[r²SCAN] BaCuCrS3 (space group Cmcm): electric field gradient Vzz at Ba = 7.07 ×10²¹ V/m², EFG asymmetry (Ba) = 0.60, Ba quadrupolar coupling constant CQ (absolute value) = 40.4 MHz, highest ν_NQR(Ba) = 21.4 MHz, electric field gradient Vzz at Cu = 0.68 ×10²¹ V/m², EFG asymmetry (Cu) = 0.73
[r²SCAN with HSE06 band edges] crystalline TaTiN2 on amorphous Al2O3 with 4.5 O/nm² between them (remark: a learned potential made the glass; doubtful): p-SBH = 3.24 eV
[r²SCAN] rhombohedral Li3Nb2O6 (space group R32): heat of formation = -2.6 eV/atom
[r²SCAN+rVV10 with HSE06 band edges] orthorhombic LaYO3(100) covered by cation-ordered rock-salt Li3NbO4(110): valence band discontinuity ΔEv (positive if higher in the film) = -1.03 eV, conduction band discontinuity ΔEc (positive if higher in the film) = -1.90 eV
[r²SCAN] monoclinic Ba5Sr (space group Cm): total magnetic moment per atom = 0.0 μ_B/atom
[r²SCAN] monoclinic AuGeSiP3 (space group Cm): elastic modulus c46 = -15.1 GPa
[r²SCAN+U] orthorhombic MgV2O2(BO3) (space group Pbam): electric field gradient Vzz at Mg = -1.89 ×10²¹ V/m², EFG asymmetry (Mg) = 0.12, Mg quadrupolar coupling constant CQ (absolute value) = 9.12 MHz, highest ν_NQR(Mg) = 2.73 MHz, electric field gradient Vzz at B = 2.72 ×10²¹ V/m², EFG asymmetry (B) = 0.05
[r²SCAN] orthorhombic silver aluminate: electron Fröhlich parameter αe = 1.59, e⁻ polaron binding energy = 82 meV, polaron mass for electrons = 0.52 mₑ, hole–LO-phonon Fröhlich coupling αh = 4.30, hole polaron binding energy = 230 meV, polaron effective mass mp* (holes) = 8.7 mₑ